We ran r2SCAN+D3 on InBr in No. 63 (remark: of the electrons alone, at long wavelengths) and found that its refractive index is 2.70 and its birefringence is 0.340.